Computed values

formula	symmetry	system	theory	result
InMn2Ti	P4/mmm	-	MACE-MPA-0 (machine-learned potential)	lowest zone-centre optic mode frequency (negative when imaginary) 109.2 cm^-1
ZrLiCsF6	P312	-	DFT-PBEsol	lowest zone-centre optic mode frequency (negative when imaginary) 46.67 cm^-1; mean high-frequency relative permittivity 2.072; long-wavelength index of refraction (isotropic average) 1.440; birefringence n_∥ − n_⊥ relative to the optic axis -0.002
cubic cesium cadmium chloride	Pm-3m	-	CHGNet 0.3.0 (machine-learned potential)	lowest zone-centre optic mode frequency (negative when imaginary) 49.60 cm^-1
ZnHg3CdSe5	Imm2	at 2 GPa	SOGGA11	lowest zone-centre optic mode frequency (negative when imaginary) 25.41 cm^-1
CsBrF2	R-3m	-	DFT-r2SCAN	lowest zone-centre optic mode frequency (negative when imaginary) 73.75 cm^-1; mean high-frequency relative permittivity 2.591; long-wavelength index of refraction (isotropic average) 1.610; birefringence n_∥ − n_⊥ relative to the optic axis 0.225
PbSrBa2S4	P2/m	on the lattice of Ba2SrPbSe4	DFT-PBEsol	lowest zone-centre optic mode frequency (negative when imaginary) -25.42 cm^-1; mean high-frequency relative permittivity 5.927; long-wavelength index of refraction (isotropic average) 2.434
AlCoRuZr	F-43m	-	DFT-r2SCAN	lowest zone-centre optic mode frequency (negative when imaginary) 226.4 cm^-1
MoNbSi	Ima2	-	PET-MAD-S 1.6 (machine-learned potential)	lowest zone-centre optic mode frequency (negative when imaginary) 148.4 cm^-1
Cs2GeCl4Br2	I4/mmm	-	DFT-HSE06	lowest zone-centre optic mode frequency (negative when imaginary) 34.86 cm^-1
Bi2AuGa	R3m	-	optB88-vdW	lowest zone-centre optic mode frequency (negative when imaginary) 38.92 cm^-1
KNaZn2P2	P4mm	-	DFT-HSE06	lowest zone-centre optic mode frequency (negative when imaginary) 107.5 cm^-1
Mn3ZnC	Pm-3m	-1.2% biaxial strain in the (110) plane	MACE-MPA-0 (machine-learned potential)	lowest zone-centre optic mode frequency (negative when imaginary) 134.4 cm^-1
Pt5CdP	P4/mmm	on the lattice of MgPt5P	DFT-PBEsol	lowest zone-centre optic mode frequency (negative when imaginary) 67.53 cm^-1
Ca3As2P	P-62m	+0.75% uniaxial strain along [0001]	DFT-PBEsol	lowest zone-centre optic mode frequency (negative when imaginary) 93.13 cm^-1
CsVTe3	C2221	-	DFT-PBEsol	lowest zone-centre optic mode frequency (negative when imaginary) 36.25 cm^-1
tetragonal strontium hafnate	I4/mcm	-	DFT-r2SCAN	lowest zone-centre optic mode frequency (negative when imaginary) -74.90 cm^-1; mean high-frequency relative permittivity 4.084; long-wavelength index of refraction (isotropic average) 2.021; birefringence n_∥ − n_⊥ relative to the optic axis 0.027
Al2GaB2N5	Cm	+1.8% shear strain between [001] and [010]	DFT-HSE06	lowest zone-centre optic mode frequency (negative when imaginary) 183.0 cm^-1
BaCu2P2	I4/mmm	-	MACE-MPA-0 (machine-learned potential)	lowest zone-centre optic mode frequency (negative when imaginary) 20.45 cm^-1
barium aluminum niobate (Ba2AlNbO6)	Fm-3m	-	DFT-r2SCAN	lowest zone-centre optic mode frequency (negative when imaginary) 139.5 cm^-1
ZrFeIrIn	F-43m	-	DFT-HSE06	lowest zone-centre optic mode frequency (negative when imaginary) 174.1 cm^-1
In2LaCsI6	R3	+1.6% biaxial strain in the (0001) plane, other dimensions held	DFT-PBEsol	lowest zone-centre optic mode frequency (negative when imaginary) 20.88 cm^-1; mean high-frequency relative permittivity 4.499; long-wavelength index of refraction (isotropic average) 2.121
WAl3	Pm-3m	on the lattice of TiAl3	SevenNet-l3i5 (machine-learned potential)	lowest zone-centre optic mode frequency (negative when imaginary) 136.2 cm^-1
PtCuAl6	P4/mmm	-	DFT-PBEsol	lowest zone-centre optic mode frequency (negative when imaginary) 65.67 cm^-1
GaAuYMg	F-43m	+2% uniaxial strain along [110], other dimensions held	DFT-HSE06	lowest zone-centre optic mode frequency (negative when imaginary) 75.23 cm^-1
PbCuNi2	I4/mmm	-	DFT-PBEsol	lowest zone-centre optic mode frequency (negative when imaginary) 118.2 cm^-1
In2Pd	P4/mmm	-	SevenNet-l3i5 (machine-learned potential)	lowest zone-centre optic mode frequency (negative when imaginary) 54.05 cm^-1
C22H8S6	P-1	at 1 GPa	r2SCAN+D3(BJ)	lowest zone-centre optic mode frequency (negative when imaginary) 35.03 cm^-1
Al2PAs	P-4m2	on the lattice of Ga2PAs	GFN1-xTB (tight binding)	lowest zone-centre optic mode frequency (negative when imaginary) 69.14 cm^-1
AlGaP2	I-42d	-	DFT-PBEsol	lowest zone-centre optic mode frequency (negative when imaginary) 109.2 cm^-1; orientation-averaged phonon thermal conductivity at 300 K 39.88 W/(m·K); in-plane (⊥ c) lattice thermal conductivity at 300 K 40.01 W/(m·K); phonon thermal conductivity along the c-axis at 300 K 39.61 W/(m·K); average lattice thermal conductivity of the isotopically pure crystal at 300 K 40.52 W/(m·K)
MoSiGe	P3212	-	PET-MAD-S 1.6 (machine-learned potential)	lowest zone-centre optic mode frequency (negative when imaginary) 157.5 cm^-1
delafossite ScCuO2	R-3m	-	MACE-MPA-0 (machine-learned potential)	lowest zone-centre optic mode frequency (negative when imaginary) 127.7 cm^-1
GaInMg4P2N8	Pm	-	DFT-PBEsol	lowest zone-centre optic mode frequency (negative when imaginary) 120.5 cm^-1; mean high-frequency relative permittivity 4.918; long-wavelength index of refraction (isotropic average) 2.218